* monoclinic C14H12FeN2O6 (C2/c, monoclinic): r2SCAN+rVV10 electron effective mass along [010] 4.8 m_e, electron effective mass along a direction 2° from [10−1] 5.2 m_e, electron effective mass along a direction 28° from [101] 14 m_e
* trigonal RbCaRu2O8 (P-3m1, trigonal): r2SCAN meta-GGA Vzz at the Rb nucleus -5.02 ×10²¹ V/m², EFG asymmetry parameter η at the Rb site 0.00, magnitude of the Rb quadrupole coupling constant 16.2 MHz, maximum rubidium nuclear quadrupole resonance (NQR) frequency 8.10 MHz, Vzz at the Ca nucleus -1.39 ×10²¹ V/m², EFG asymmetry parameter η at the Ca site 0.00
* cubic Cd3ZnS4 (P-43m, cubic), indium dopant on a cadmium site, defect formation energy minimized over growth conditions: r2SCAN with HSE06 band edges formation energy with the Fermi level at midgap -0.55 eV
* Ba3NiO4 (R-3c): r2SCAN+rVV10 largest local spin magnetic moment μ_spin 1.369 μ_B